Calculated properties

K2SrNb6Cl18 (R-3), at 300 K by DFT (r2SCAN) -> median mean free path Λ of thermal energy carriers 23 nm, median speed of heat-carrying phonons 1.9 km/s, median heat-carrier lifetime 11 ps
rubidium hexafluoromanganate(IV) (P63mc), at 300 K by r2SCAN+U -> median mean free path Λ of thermal energy carriers 5.6 nm, median speed of heat-carrying phonons 1.7 km/s, median heat-carrier lifetime 3.1 ps
mu-Nb6Co7, at 600 K by DFT (r2SCAN) -> median mean free path Λ of thermal energy carriers 16 nm, median speed of heat-carrying phonons 2.5 km/s, median heat-carrier lifetime 5.5 ps
RbV5S8 (Cm), at 300 K by DFT (r2SCAN) -> median mean free path Λ of thermal energy carriers 41 nm, median speed of heat-carrying phonons 2.9 km/s, median heat-carrier lifetime 13 ps
ScMoO4 (Pbcn), at 600 K by r2SCAN+U -> median mean free path Λ of thermal energy carriers 11 nm, median speed of heat-carrying phonons 3.5 km/s, median heat-carrier lifetime 2.9 ps
LaAuOS (Cmme), at 300 K by DFT (r2SCAN) -> median mean free path Λ of thermal energy carriers 15 nm, median speed of heat-carrying phonons 1.7 km/s, median heat-carrier lifetime 9.4 ps
Pb2Ge(SeO3)4 (P21/c), at 300 K by DFT (r2SCAN) -> median mean free path Λ of thermal energy carriers 30 nm, median speed of heat-carrying phonons 1.8 km/s, median heat-carrier lifetime 14 ps
RaAl4S7 (Pmn21), at 600 K by DFT (r2SCAN) -> median mean free path Λ of thermal energy carriers 1.7 nm, median speed of heat-carrying phonons 1.7 km/s, median heat-carrier lifetime 1.2 ps
lanthanum aluminate (Imma), at 600 K by DFT (r2SCAN) -> median mean free path Λ of thermal energy carriers 1.8 nm, median speed of heat-carrying phonons 3.7 km/s, median heat-carrier lifetime 0.46 ps
Mn2PdO6 (P-31m), at 300 K by r2SCAN+U+rVV10 -> median mean free path Λ of thermal energy carriers 130 nm, median speed of heat-carrying phonons 4.7 km/s, median heat-carrier lifetime 24 ps
ZnAlON (Pca21), at 600 K by DFT (r2SCAN) -> median mean free path Λ of thermal energy carriers 110 nm, median speed of heat-carrying phonons 3.8 km/s, median heat-carrier lifetime 22 ps
NaCl-type gallium telluride, at 300 K by DFT (r2SCAN) -> median mean free path Λ of thermal energy carriers 4.9 nm, median speed of heat-carrying phonons 1.9 km/s, median heat-carrier lifetime 2.5 ps
MgGeF4 (C2), at 300 K by r2SCAN+rVV10 -> median mean free path Λ of thermal energy carriers 13 nm, median speed of heat-carrying phonons 2.0 km/s, median heat-carrier lifetime 6.5 ps
Ba2MgIrO6 (Fm-3m), at 300 K by DFT (r2SCAN) -> median mean free path Λ of thermal energy carriers 52 nm, median speed of heat-carrying phonons 3.0 km/s, median heat-carrier lifetime 16 ps
Sc2TeSe2 (Immm), at 600 K by r2SCAN+rVV10 -> median mean free path Λ of thermal energy carriers 12 nm, median speed of heat-carrying phonons 2.3 km/s, median heat-carrier lifetime 5.4 ps
Sr2P2TeO9 (P-1), at 600 K by DFT (r2SCAN) -> median mean free path Λ of thermal energy carriers 5.7 nm, median speed of heat-carrying phonons 2.7 km/s, median heat-carrier lifetime 1.7 ps
Ca(VO)2(PO4)2 (Fdd2), at 600 K by r2SCAN+U -> median mean free path Λ of thermal energy carriers 9.1 nm, median speed of heat-carrying phonons 3.9 km/s, median heat-carrier lifetime 2.3 ps
In4AsP3 (Amm2), at 600 K by r2SCAN+rVV10 -> median mean free path Λ of thermal energy carriers 240 nm, median speed of heat-carrying phonons 2.4 km/s, median heat-carrier lifetime 99 ps
BaY2Si2O7F2 (P-1), at 600 K by DFT (r2SCAN) -> median mean free path Λ of thermal energy carriers 16 nm, median speed of heat-carrying phonons 3.1 km/s, median heat-carrier lifetime 5.1 ps
AuIrS2 (P63/mmc), at 300 K by DFT (r2SCAN) -> median mean free path Λ of thermal energy carriers 140 nm, median speed of heat-carrying phonons 2.4 km/s, median heat-carrier lifetime 81 ps
erbium chromite (Pnma), at 600 K by r2SCAN+U -> median mean free path Λ of thermal energy carriers 36 nm, median speed of heat-carrying phonons 3.1 km/s, median heat-carrier lifetime 11 ps
rhodium diarsenide (P21/c), at 300 K by DFT (r2SCAN) -> median mean free path Λ of thermal energy carriers 81 nm, median speed of heat-carrying phonons 2.8 km/s, median heat-carrier lifetime 27 ps
PbMnO(BO3) (Pnma), at 600 K by r2SCAN+U -> median mean free path Λ of thermal energy carriers 7.9 nm, median speed of heat-carrying phonons 1.8 km/s, median heat-carrier lifetime 4.7 ps
Mg3WN4 (Pmn21), at 600 K by DFT (r2SCAN) -> median mean free path Λ of thermal energy carriers 82 nm, median speed of heat-carrying phonons 3.4 km/s, median heat-carrier lifetime 21 ps